First-principles data

CaZnO2 (space group P3m1) / rigid-ion Morse (force field) / lowest zone-centre optic mode frequency (negative when imaginary) 84.05 cm^-1
Cs5GdS4 (space group I-4) / PBE / average volume per atom 43 Å³ per atom
Lu2UO6 (space group Immm) / Boltzmann equation in r2SCAN / direction-averaged lattice contribution to the thermal conductivity at 300 K from Boltzmann transport theory at the r2SCAN level 8.24 W/mK
RbBiF4 (space group P4/mmm) / r2SCAN / calculated density 5.86 g cm⁻³ / energy relative to the most stable decomposition products 30 meV per atom / atomisation energy per atom 3.84 eV atom⁻¹; vs lab value: RbBiF4 (Fm-3m): density = 6.3 g/cm³